According to HSE, hafnium diffusing interstitially in 4H-SiC (q=0) (remark: The lowest form's or the saddle's largest moves, in the smaller cell and then in HSE06, add up to over 0.8 Å, so HSE06's value is less sure) has a migration energy barrier E_m parallel to the (0 0 1) plane of 1.99 eV.